Computed values

Gd2Ge2O7 (No. 1) was studied in r²SCAN, where its unit cell volume equals 287.3 Å³ and its number of atoms in the cell equals 22.
Within r2SCAN+rVV10, Ag2HgSeCl2 (No. 36) is found to have a cell volume V (Z = 4) of 573.1 Å³.
Mg14VZn (No. 187) was studied in r²SCAN, where its cell volume (Z = 1) equals 341.1 Å³ and its volume per atom equals 21.32 Å³.
SrCu2SeS (No. 63) was studied in r²SCAN, where its unit cell volume equals 388.0 Å³, its number of formula units Z equals 4 and its volume per atom equals 19.40 Å³.
Within r²SCAN, SrCd2In2 (I4/mmm) is found to have a volume of the conventional unit cell of 274.6 Å³ and a number of atoms in the cell of 10.
NbAs (No. 187) was studied in PBE, where its unit cell volume equals 35.61 Å³ and its number of formula units Z equals 1.
Ni16CoSi7O32 (No. 215) was studied in r2SCAN+U, where its unit cell volume (56 atoms) equals 526.4 Å³.
Zn4S3Se (No. 156) was studied in PBEsol, where its cell volume equals 160.1 Å³ and its number of formula units Z equals 1.
Mg4Te3Se (No. 186) was studied in r²SCAN, where its cell volume V (16 atoms) equals 507.1 Å³.
Within r²SCAN, CsIBr (No. 8) is found to have a unit-cell volume (Z = 4) of 640.0 Å³.
Within SevenNet-0 (machine-learned potential), Mg3N (No. 182) is found to have a volume of the conventional unit cell of 127.1 Å³ and a number of formula units Z of 2.
Fe14CoIn (Cmmm) was studied in PBEsol, where its volume of the conventional unit cell (Z = 2) equals 368.2 Å³.
Cu2CdSiSe4 (Pmn21) was studied in r2SCAN+rVV10, where its cell volume (Z = 2) equals 353.4 Å³.
Within PET-OMAD-S (machine-learned potential), KNaSbH (No. 156) is found to have a volume of the conventional unit cell of 111.5 Å³, a number of formula units Z of 1 and a volume per atom of 27.89 Å³.
Within B3LYP, Ca2Sc2O5 (No. 123) is found to have a cell volume (9 atoms) of 125.2 Å³.
HfWTi2O8 (No. 115) was studied in CHGNet 0.3.0 (machine-learned potential), where its cell volume V equals 154.5 Å³ and its number of atoms in the cell equals 12.
Within PET-OMat-S (machine-learned potential), BAl3N3P (No. 38) is found to have a unit-cell volume of 180.7 Å³ and a number of formula units Z of 2.
Within r2SCAN+rVV10, Mo2Zr2S5Te3 (No. 156) is found to have a conventional cell volume (12 atoms) of 274.1 Å³.
Within PBE+D3, AlBNP (P3m1) is found to have a unit cell volume of 45.73 Å³ and a number of formula units Z of 1.
NaSmSe2 (No. 166) was studied in r2SCAN+rVV10, where its unit-cell volume (hexagonal axes) equals 313.9 Å³, its number of formula units Z equals 3 and its volume per atom equals 26.16 Å³.
Within r²SCAN, YbZnIn (No. 194) is found to have a cell volume of 136.0 Å³ and a number of atoms in the cell of 6.
Cs3GeTe3 (No. 15) was studied in r2SCAN+rVV10, where its unit cell volume equals 2438 Å³ and its number of atoms in the cell equals 56.
Within PBEsol, CuAuIn (No. 74) is found to have a cell volume V (12 atoms) of 224.7 Å³.
Within r²SCAN, CaLa2Hg3 (No. 123) is found to have a cell volume V (Z = 1) of 172.4 Å³.